Computed values

r2SCAN+rVV10 gives Rb2CoPt2Se4 in C2/m an electric field gradient V_zz at Rb of -3.81 ×10²¹ V/m², a (V_xx − V_yy)/V_zz at the Rb site of 0.09, a Rb quadrupolar coupling constant C_Q (absolute value) of 12.3 MHz, a position of the highest-frequency peak in the rubidium NQR spectrum of 6.16 MHz, an electric field gradient V_zz at Co of 10.4 ×10²¹ V/m² and a (V_xx − V_yy)/V_zz at the Co site of 0.43.
r2SCAN+U predicts that CoCa2Te4O10Cl2 in P-1, No. 2 has an electric field gradient V_zz at Ca of 2.81 ×10²¹ V/m², a (V_xx − V_yy)/V_zz at the Ca site of 0.72, a Ca quadrupolar coupling constant C_Q (absolute value) of 2.77 MHz, a position of the highest-frequency peak in the calcium NQR spectrum of 0.561 MHz, an electric field gradient V_zz at Co of -9.01 ×10²¹ V/m² and a (V_xx − V_yy)/V_zz at the Co site of 0.63.
r2SCAN predicts that SrTeO4 (strontium tellurate) in Pbcn, No. 60 has an electric field gradient V_zz at Sr of 5.84 ×10²¹ V/m², a (V_xx − V_yy)/V_zz at the Sr site of 0.95, a Sr quadrupolar coupling constant C_Q (absolute value) of 43.1 MHz, a position of the highest-frequency peak in the strontium NQR spectrum of 6.62 MHz, an electric field gradient V_zz at Te of 10.4 ×10²¹ V/m² and a (V_xx − V_yy)/V_zz at the Te site of 0.61.
r2SCAN+U gives GaFeLa2O6 in P2_1/c, No. 14 an electric field gradient V_zz at La of -11.2 ×10²¹ V/m², a (V_xx − V_yy)/V_zz at the La site of 0.27, a La quadrupolar coupling constant C_Q (absolute value) of 55.8 MHz, a position of the highest-frequency peak in the lanthanum NQR spectrum of 11.9 MHz, an electric field gradient V_zz at Fe of -0.50 ×10²¹ V/m² and a (V_xx − V_yy)/V_zz at the Fe site of 0.45.
r2SCAN predicts that Au2KFr in Amm2, No. 38 has an electric field gradient V_zz at Fr of 5.89 ×10²¹ V/m², a (V_xx − V_yy)/V_zz at the Fr site of 0.42, an electric field gradient V_zz at K of -1.31 ×10²¹ V/m², a (V_xx − V_yy)/V_zz at the K site of 0.63, a K quadrupolar coupling constant C_Q (absolute value) of 1.90 MHz and a position of the highest-frequency peak in the potassium NQR spectrum of 1.01 MHz.
r2SCAN+rVV10 gives FrHCl6 in C2/m, No. 12 an electric field gradient V_zz at Fr of 4.98 ×10²¹ V/m², a (V_xx − V_yy)/V_zz at the Fr site of 0.36, an electric field gradient V_zz at H of 0.50 ×10²¹ V/m², a (V_xx − V_yy)/V_zz at the H site of 0.11, a H quadrupolar coupling constant C_Q (absolute value) of 0.035 MHz and a position of the highest-frequency peak in the hydrogen NQR spectrum of 0.027 MHz.
r2SCAN gives NbZr14Sc in Amm2, No. 38 an electric field gradient V_zz at Sc of -0.83 ×10²¹ V/m², a (V_xx − V_yy)/V_zz at the Sc site of 0.08, a Sc quadrupolar coupling constant C_Q (absolute value) of 4.43 MHz, a position of the highest-frequency peak in the scandium NQR spectrum of 0.948 MHz, an electric field gradient V_zz at Nb of -1.16 ×10²¹ V/m² and a (V_xx − V_yy)/V_zz at the Nb site of 0.92.
r2SCAN predicts that YNi8In3 in R3m has an electric field gradient V_zz at Y of -1.54 ×10²¹ V/m² and a (V_xx − V_yy)/V_zz at the Y site of 0.00.